## alpha-elemental tin (Fd-3m, no. 227)
PBEsol results
unit cell volume (8 atoms): 279.8 Å³

## In2AlGaP2As2 (P1)
PET-OMat-S (machine-learned potential) results
unit cell volume: 399.8 Å³
number of formula units Z: 2

## InLiI<sub>3</sub> (R-3, no. 148)
optB88-vdW results
unit cell volume (hexagonal axes): 1098 Å³
number of atoms in the cell: 30
volume per atom: 36.61 Å³

## HgPoI (C2/m)
r2SCAN+rVV10 results
unit cell volume (Z = 4): 460.8 Å³

## Al<sub>2</sub>ZnW (I-4m2, no. 119)
r²SCAN results
unit cell volume: 116.0 Å³
number of atoms in the cell: 8

## KUVO6 (P21/c)
r²SCAN results
unit cell volume (Z = 4): 573.1 Å³
volume per atom: 15.92 Å³

## GaCuAuMg (F-43m, no. 216)
SG4 results
unit cell volume: 243.5 Å³
number of formula units Z: 4

## NaK<sub>2</sub>HTe (P4/mmm, no. 123)
r2SCAN+rVV10 results
unit cell volume: 135.4 Å³
number of formula units Z: 1

## BaCuSeF (P4/nmm)
r2SCAN+rVV10 results
unit cell volume: 160.4 Å³
number of atoms in the cell: 8

## ZnTiHfN (Cmcm, no. 63)
r²SCAN results
unit cell volume: 218.1 Å³
number of atoms in the cell: 16

## strontium zincate (P3<sub>1</sub>21, no. 152)
r²SCAN results
unit cell volume: 182.1 Å³
number of atoms in the cell: 12
volume per atom: 15.18 Å³

## Sn<sub>2</sub>Ag<sub>2</sub>Sr (P4/nmm, no. 129)
PET-MAD-S 1.6 (machine-learned potential) results
unit cell volume (Z = 2): 255.7 Å³